Simulation summary

Within r²SCAN, Ca3Mg2Zn2 [C2/m] is found to have a Bader partial charge averaged over Ca sites of 1.24 e, a Bader partial charge averaged over Mg sites of -0.10 e and a Bader partial charge averaged over Zn sites of -1.77 e.

Within r2SCAN+rVV10, Rb4Pu3ZrS8 [R-3m] is found to have a Bader partial charge averaged over Rb sites of 0.79 e, a Bader partial charge averaged over Pu sites of 1.74 e, a Bader partial charge averaged over Zr sites of 2.14 e and a Bader partial charge averaged over S sites of -1.32 e.

Within r²SCAN, rhombohedral YSc₂Au₄Zn [#166] is found to have a Bader partial charge averaged over Y sites of 1.80 e, a Bader partial charge averaged over Sc sites of 1.65 e, a Bader partial charge averaged over Au sites of -1.36 e and a Bader partial charge averaged over Zn sites of 0.34 e.

tetragonal PdPb₂ [#140] was studied in r²SCAN, where its Bader partial charge averaged over Pd sites equals -0.45 e and its Bader partial charge averaged over Pb sites equals 0.23 e.

Within r²SCAN, LaPdAl2 [Cmcm] is found to have a Bader partial charge averaged over La sites of 1.48 e, a Bader partial charge averaged over Pd sites of -2.64 e and a Bader partial charge averaged over Al sites of 0.58 e.

SrLaSe2 [R-3m] was studied in r2SCAN+rVV10, where its Bader partial charge averaged over Sr sites equals 1.43 e, its Bader partial charge averaged over La sites equals 1.61 e and its Bader partial charge averaged over Se sites equals -1.52 e.

Within r²SCAN, tetragonal CsRbPaO₄ [#107] is found to have a Bader partial charge averaged over Cs sites of 0.85 e, a Bader partial charge averaged over Rb sites of 0.86 e, a Bader partial charge averaged over Pa sites of 2.94 e and a Bader partial charge averaged over O sites of -1.16 e.

Within r²SCAN, orthorhombic HfRu₄Ga₃ [#47] is found to have a Bader partial charge averaged over Hf sites of 1.62 e, a Bader partial charge averaged over Ru sites of -0.74 e and a Bader partial charge averaged over Ga sites of 0.45 e.

orthorhombic CsYCdSe₃ [#63] was studied in r2SCAN+rVV10, where its Bader partial charge averaged over Cs sites equals 0.81 e, its Bader partial charge averaged over Y sites equals 1.98 e, its Bader partial charge averaged over Cd sites equals 0.65 e and its Bader partial charge averaged over Se sites equals -1.15 e.

Within r²SCAN, cubic PdCu₂Ag [#225] is found to have a Bader partial charge averaged over Pd sites of -0.34 e, a Bader partial charge averaged over Cu sites of 0.19 e and a Bader partial charge averaged over Ag sites of -0.05 e.

Within r²SCAN, monoclinic Ta₆Mo [#12] is found to have a Bader partial charge averaged over Ta sites of 0.11 e and a Bader partial charge averaged over Mo sites of -0.64 e.

Within r2SCAN+rVV10, triclinic C₁₃H₁₅CuN₃O₆S [#2] is found to have a Bader partial charge averaged over N sites of -1.26 e, a Bader partial charge averaged over H sites of 0.22 e, a Bader partial charge averaged over Cu sites of 1.16 e, a Bader partial charge averaged over C sites of 0.30 e, a Bader partial charge averaged over O sites of -1.34 e and a Bader partial charge averaged over S sites of 3.37 e.

Within r2SCAN+rVV10, C2H6Cd3I6N2O2 [Pnnm] is found to have a Bader partial charge averaged over Cd sites of 0.96 e, a Bader partial charge averaged over C sites of 1.53 e, a Bader partial charge averaged over O sites of -1.26 e, a Bader partial charge averaged over N sites of -1.34 e, a Bader partial charge averaged over H sites of 0.36 e and a Bader partial charge averaged over I sites of -0.48 e.

Within r2SCAN+rVV10, orthorhombic Cs₂LiGaBi₂ [#72] is found to have a Bader partial charge averaged over Cs sites of 0.66 e, a Bader partial charge averaged over Li sites of 0.87 e, a Bader partial charge averaged over Ga sites of 0.22 e and a Bader partial charge averaged over Bi sites of -1.21 e.

Within r2SCAN+rVV10, DyPaPo4 [Imm2] is found to have a Bader partial charge averaged over Dy sites of 1.63 e, a Bader partial charge averaged over Pa sites of 1.64 e and a Bader partial charge averaged over Po sites of -0.82 e.

Within r²SCAN, tetragonal CsFe₂As₂ [#139] is found to have a Bader partial charge averaged over Cs sites of 0.75 e, a Bader partial charge averaged over Fe sites of 0.59 e and a Bader partial charge averaged over As sites of -0.97 e.